First-principles data

Crystal & Space group & System & Functional & Remark & Result \\
\hline
rhombohedral Ca$_{2}$LaBiO$_{6}$ & R-3, no. 148 & - & GGA-PBEsol & - & formation energy -2.44 eV per atom \\
orthorhombic Cs$_{3}$Rb$_{4}$Au$_{5}$O$_{2}$ & Immm, no. 71 & - & r²SCAN & - & mean atomic volume 33.5 Å3/atom \\
tetragonal LaPtAlSi$_{2}$ & I4mm, no. 107 & neutral La monovacancy (VLa), 45-atom simulation cell, with respect to the elemental phases & r2SCAN-L & doubtful: it includes the strain energy of another functional's geometry & formation energy E$_{f}$ 3.91 eV \\
orthorhombic Y$_{2}$In$_{2}$AlSn$_{3}$ & Pmmm, no. 47 & - & r²SCAN & - & DOS at E$_{F}$ with SOC 0.42 per eV per atom \\
amorphous InGaZnO$_{4}$ & - & Ga-site Mn (MnGa), site-averaged & HSE06 & this method missed its lab check; a learned potential made the glass & E$_{t}$ − E$_{V}$, vertical transition -1 → 0 1.13 eV; energy separation from the vertical -1 → 0 level up to the conduction band edge 1.56 eV \\
monoclinic Sc$_{6}$SbAs$_{2}$Se$_{3}$ & C2/m, no. 12 & - & HSE06 & - & theoretical band gap E$_{g}$ 0.00 eV \\
monoclinic KTa$_{3}$O$_{8}$ & P2$_{1}$/c, no. 14 & - & r²SCAN & - & K$_{0}$ 99 GPa \\
monoclinic YSnTe$_{3}$ & C2/m, no. 12 & - & r2SCAN+rVV10 & - & Bader partial charge averaged over Y sites 1.84 e; Bader partial charge averaged over Sn sites 0.66 e; Bader partial charge averaged over Te sites -0.83 e \\
monoclinic CaY$_{2}$ScBi$_{4}$ & P2/m, no. 10 & - & r2SCAN+rVV10 & - & main component V$_{zz}$ of the EFG tensor at Ca 0.07 ×10²¹ V/m²; Ca-site field-gradient asymmetry parameter 0.11; absolute value of eQV_zz/h at the calcium nucleus 0.074 MHz; position of the highest-frequency peak in the calcium NQR spectrum 0.016 MHz; main component V$_{zz}$ of the EFG tensor at Sc -0.33 ×10²¹ V/m²; Sc-site field-gradient asymmetry parameter 0.03 \\
tetragonal AgCuIn$_{2}$Se$_{4}$ & I-42m, no. 121 & absolute temperature 300 K & r2SCAN+rVV10 & - & lattice thermal conductivity (k$_{L}$) 1.9 W/mK; monoisotopic lattice thermal conductivity 1.9 W/mK; κ$_{ph}$ with boundary scattering for 100 nm grains 1.2 W/mK; thermal diffusivity due to phonons 1.2 mm²/s; heat capacity at constant volume (C$_{v}$) 1.54 MJ/(m³ K); heat-capacity-weighted anharmonic linewidth-to-frequency ratio in percent 3.5 \\
wurtz-stannite AgCd2GaSe4 & Pmn21 & - & HISS & - & electron effective mass 0.13 m_0 \\
triclinic Ni$_{27}$Bi$_{15}$S$_{16}$ & P1, no. 1 & - & r²SCAN & - & calculated density 8.47 g cm⁻³; E$_{hull}$ (compound itself excluded from the hull) 27 meV/atom; cohesive energy E$_{c}$ 3.85 eV per atom; DOS at the Fermi level 0.35 per eV per atom \\